Simulation summary

r²SCAN run on Hf2Cd2N (P-3m1, no. 164) finished: calculated density = 11.25 g/cm^3, E_hull (compound itself excluded from the hull) = -16 meV per atom, atomisation energy per atom = 4.77 eV/atom, density of states at the Fermi level = 0.31 per eV per atom
r²SCAN+SOC run on hexagonal antiperovskite Ba3BiN (remark: The undoped crystal's own electrons and holes change the coefficient by 10 μV/K or more up to 10¹⁸ per cm³ at 900 K, and the second set's often at heavier doping and lower temperature too. Those values hang on the gap, and on giving electrons and holes the same relaxation time. r2SCAN usually makes a gap too narrow. HSE06 gives these bands a gap of 0.99 eV) finished: intrinsic thermopower at 600 K = 156 uV/K, intrinsic thermopower at 900 K = 84 uV/K
r²SCAN+rVV10 run on C8H8Cu3I3N6S (P-1, no. 2) finished: electron band mass = 4.20 m_e
r²SCAN+SOC run on Sr3Ge2B6O16 (P-1), holes (remark: The holes are so heavy that they may hop rather than move in bands, which the calculation assumes) finished: maximum power factor divided by relaxation time at 300 K = 6.2 ×10¹⁰ W/(m K² s), maximum power factor divided by relaxation time at 600 K = 7.0 ×10¹⁰ W/(m K² s), maximum power factor divided by relaxation time at 900 K = 6.7 ×10¹⁰ W/(m K² s)
r²SCAN+rVV10 with HSE06 band edges run on P6_3/mmc MoSe2 (0001)/Fd-3m Si (111) stack, fit 2 finished: valence band offset of the film with respect to the substrate = -0.256 eV, conduction band offset of the film with respect to the substrate = 0.0299 eV
r²SCAN run on Co4NiRh2Pt2 (C2/m, no. 12) finished: mean atomic volume = 12.8 Å³ per atom
MACE-MPA-0 (machine-learned potential) run on NbRuIrCo (Pmmm, no. 47) finished: bulk modulus = 280 GPa
rev-vdW-DF2 run on SnWSe4 (P2/m, no. 10) finished: calculated density = 7.137 g/cm^3, ⟨d_NN⟩ = 2.580 Å, a = 5.799 Å, b-axis lattice constant = 3.586 Å, c-axis lattice parameter = 6.930 Å, β angle of the conventional unit cell = 93.13 °